Computed values

formula	space group	method	result
ScPd3Sn	#63	r2SCAN	mean Bader charge on scandium atoms 1.64 e; mean Bader charge on palladium atoms -0.69 e; mean Bader charge on tin atoms 0.42 e
Ca4Au2Bi5	#10	r²SCAN+rVV10	mean Bader charge on calcium atoms 1.38 e; mean Bader charge on gold atoms -1.03 e; mean Bader charge on bismuth atoms -0.69 e
Ca6Zn5In	#65	r2SCAN	mean Bader charge on calcium atoms 1.30 e; mean Bader charge on zinc atoms -1.25 e; mean Bader charge on indium atoms -1.50 e
SrMgSn2	#123	r2SCAN	mean Bader charge on strontium atoms 1.23 e; mean Bader charge on magnesium atoms 1.23 e; mean Bader charge on tin atoms -1.23 e
BiGeSbO6	#163	r2SCAN	mean Bader charge on bismuth atoms 2.12 e; mean Bader charge on germanium atoms 2.53 e; mean Bader charge on antimony atoms 3.06 e; mean Bader charge on oxygen atoms -1.28 e
C36H30Cl4O2P2Ti	#2	r²SCAN+rVV10	mean Bader charge on titanium atoms 2.24 e; mean Bader charge on hydrogen atoms 0.07 e; mean Bader charge on carbon atoms -0.15 e; mean Bader charge on phosphorus atoms 3.21 e; mean Bader charge on oxygen atoms -1.47 e; mean Bader charge on chlorine atoms -0.64 e
Mg9Ag11Al4	#65	r2SCAN	mean Bader charge on magnesium atoms 1.53 e; mean Bader charge on silver atoms -1.51 e; mean Bader charge on aluminum atoms 0.70 e
Rb3Zn2VF9	P-3m1	r²SCAN+U	mean Bader charge on rubidium atoms 0.90 e; mean Bader charge on zinc atoms 1.52 e; mean Bader charge on vanadium atoms 1.61 e; mean Bader charge on fluorine atoms -0.82 e
Sr2PtRuO6	#12	r2SCAN	mean Bader charge on strontium atoms 1.63 e; mean Bader charge on platinum atoms 1.51 e; mean Bader charge on ruthenium atoms 1.89 e; mean Bader charge on oxygen atoms -1.11 e
La6Ga2NF	#225	r²SCAN+rVV10	mean Bader charge on lanthanum atoms 1.05 e; mean Bader charge on gallium atoms -1.76 e; mean Bader charge on nitrogen atoms -1.86 e; mean Bader charge on fluorine atoms -0.90 e
CuScOS	#17	r2SCAN	mean Bader charge on copper atoms 0.36 e; mean Bader charge on scandium atoms 2.03 e; mean Bader charge on oxygen atoms -1.36 e; mean Bader charge on sulfur atoms -1.02 e
SrCu4Si2	#140	r2SCAN	mean Bader charge on strontium atoms 1.33 e; mean Bader charge on copper atoms -0.19 e; mean Bader charge on silicon atoms -0.29 e
Rb3(AsF6)Cl2	C2/m	r2SCAN	mean Bader charge on rubidium atoms 0.89 e; mean Bader charge on arsenic atoms 3.26 e; mean Bader charge on chlorine atoms -0.85 e; mean Bader charge on fluorine atoms -0.71 e
SrPd4In2	#140	r2SCAN	mean Bader charge on strontium atoms 1.41 e; mean Bader charge on palladium atoms -0.60 e; mean Bader charge on indium atoms 0.51 e
Pd5Pt6Zn	#71	r2SCAN	mean Bader charge on palladium atoms 0.10 e; mean Bader charge on platinum atoms -0.21 e; mean Bader charge on zinc atoms 0.75 e
K2Mg3F8	#12	r2SCAN	mean Bader charge on potassium atoms 0.90 e; mean Bader charge on magnesium atoms 1.79 e; mean Bader charge on fluorine atoms -0.90 e
KLi6ZrO6	#166	r2SCAN	mean Bader charge on potassium atoms 0.81 e; mean Bader charge on lithium atoms 0.88 e; mean Bader charge on zirconium atoms 2.61 e; mean Bader charge on oxygen atoms -1.45 e
RbTl3Br4	#65	r²SCAN+rVV10	mean Bader charge on rubidium atoms 0.83 e; mean Bader charge on thallium atoms 0.67 e; mean Bader charge on bromine atoms -0.71 e
Ti2NiP	#11	r2SCAN	mean Bader charge on titanium atoms 1.40 e; mean Bader charge on nickel atoms -1.22 e; mean Bader charge on phosphorus atoms -1.58 e
MgCu2Si2	#139	r2SCAN	mean Bader charge on magnesium atoms 1.66 e; mean Bader charge on copper atoms -0.28 e; mean Bader charge on silicon atoms -0.55 e
C6H8ClNO	P21/c	r²SCAN+rVV10	mean Bader charge on carbon atoms 0.12 e; mean Bader charge on hydrogen atoms 0.30 e; mean Bader charge on oxygen atoms -1.21 e; mean Bader charge on nitrogen atoms -1.17 e; mean Bader charge on chlorine atoms -0.77 e
K3Zn2F9	#164	r2SCAN	mean Bader charge on potassium atoms 0.91 e; mean Bader charge on zinc atoms 1.68 e; mean Bader charge on fluorine atoms -0.68 e
Mg7Al	P-6m2	r2SCAN	mean Bader charge on aluminum atoms -3.38 e
Ba4CuRe2O12	#12	r²SCAN+U	mean Bader charge on barium atoms 1.63 e; mean Bader charge on copper atoms 1.27 e; mean Bader charge on rhenium atoms 3.06 e; mean Bader charge on oxygen atoms -1.16 e
CuAu5Ga2	#55	r2SCAN	mean Bader charge on copper atoms 0.41 e; mean Bader charge on gold atoms -0.37 e; mean Bader charge on gallium atoms 0.73 e
HfTaCAs	#164	r2SCAN	mean Bader charge on hafnium atoms 1.80 e; mean Bader charge on tantalum atoms 1.63 e; mean Bader charge on carbon atoms -2.12 e; mean Bader charge on arsenic atoms -1.31 e
Cs3Ho2Br9	R-3c	r²SCAN+rVV10	mean Bader charge on cesium atoms 0.87 e; mean Bader charge on holmium atoms 2.00 e; mean Bader charge on bromine atoms -0.73 e
ordered AgIn0.5Ga0.5O2	#164	r2SCAN	mean Bader charge on silver atoms 0.52 e; mean Bader charge on indium atoms 1.94 e; mean Bader charge on gallium atoms 1.97 e; mean Bader charge on oxygen atoms -1.24 e
CaLaPt5Ge2	#123	r2SCAN	mean Bader charge on calcium atoms 1.48 e; mean Bader charge on lanthanum atoms 1.62 e; mean Bader charge on platinum atoms -0.72 e; mean Bader charge on germanium atoms 0.25 e
BaPd4SnAs2	#123	r2SCAN	mean Bader charge on barium atoms 1.31 e; mean Bader charge on palladium atoms -0.32 e; mean Bader charge on tin atoms 0.71 e; mean Bader charge on arsenic atoms -0.37 e
NbNiIr2	#123	r2SCAN	mean Bader charge on niobium atoms 1.59 e; mean Bader charge on nickel atoms 0.02 e; mean Bader charge on iridium atoms -0.80 e
HfPd3In2	#65	r2SCAN	mean Bader charge on hafnium atoms 1.79 e; mean Bader charge on palladium atoms -0.89 e; mean Bader charge on indium atoms 0.44 e